Simulation summary

When monoclinic PbFe2Te4 in C2/m, no. 12 is calculated with r2SCAN linear response, mean field, the mean-field Néel temperature T_N from linear-response theory is 1437 K.